[r2SCAN] AlBAsSb in Pmm2, No. 25, (001)-plane biaxial strain: -0.5%: distance from As to its farthest first-shell neighbor = 2.427 angstrom, εzz (z normal to the (001) plane) = 0.323 %